Computed values

According to r²SCAN+U, rhombohedral Na<sub>4</sub>Sc<sub>3</sub>VO<sub>8</sub> (R-3m, no. 166) has a ΔH<sub>f</sub> of -2.97 eV per atom.
At the r²SCAN level, a random alloy of Y<sub>0.25</sub>Gd<sub>0.75</sub>TaO<sub>4</sub> (C2/c, no. 15) shows a ΔH<sub>f</sub> of -3.52 eV per atom.
At the r²SCAN+rVV10 level, Sr3Te2Se (P-3m1) shows a ΔH<sub>f</sub> of -2.14 eV per atom.
At the r²SCAN level, monoclinic La<sub>4</sub>CoCu<sub>2</sub> (C2/m, no. 12) shows a ΔH<sub>f</sub> of -0.03 eV per atom.
According to r²SCAN, monoclinic Li<sub>3</sub>ErSc<sub>2</sub>Se<sub>6</sub> (C2/m, no. 12) has a ΔH<sub>f</sub> of -1.87 eV per atom.
At the PET-OMat-S (machine-learned potential) level, monoclinic ordered Ta<sub>0.5</sub>Nb<sub>2.5</sub>Te<sub>4</sub> (Pm, no. 6) shows a ΔH<sub>f</sub> of -0.45 eV per atom.
At the SevenNet-l3i5 (machine-learned potential) level, orthorhombic Ag<sub>3</sub>CuAl<sub>2</sub> (Amm2, no. 38) shows a ΔH<sub>f</sub> of -0.09 eV per atom.
At the GGA-PBEsol level, orthorhombic CsLuInF<sub>7</sub> (Amm2, no. 38) shows a ΔH<sub>f</sub> of -3.23 eV per atom.